First-principles data

## TaKH2Cl8 (P-1, no. 2)
r2SCAN+rVV10 results
band centre from the valence band top (filled shells, Cl 3p): -1.48 eV

## sodium thallium cadmium chloride (Na3Tl3CdCl8) (R-3m, no. 166)
r2SCAN+rVV10 results
band centre from the valence band top (filled shells, Cl 3p): -1.83 eV

## lead vanadium chloride (Pb2VCl6) (R-3, no. 148)
r2SCAN+U+rVV10 results
band centre from the valence band top (filled shells, Cl 3p): -3.65 eV

## barium nickel scandium selenide (BaNiScSe3) (P-1, no. 2)
r2SCAN+rVV10 results
band centre from the valence band top (filled shells, Se 4p): -3.27 eV